When dilute-limit Os incorporation in monoclinic OsSi$_{16}$Ti$_{15}$ in Cm is calculated with DFT (r2SCAN), the heat of solution of the dopant is 0.57 eV, the heat of solution of the dopant at saturation is 1.71 eV, the change of volume by one atom of the dopant is -3.9 Å³ and the binding energy of the dopant with a vacancy is 0.62 eV.